Simulation summary

r2SCAN+rVV10 run on Br8 Ga2 Pt1 in C2/m, #12 finished: convex hull distance ΔE_hull = 15 meV/atom, cohesive energy (E_coh) = 2.91 eV per atom, ρ = 4.72 g/cc, formation energy per atom including spin-orbit coupling = -0.718 eV per atom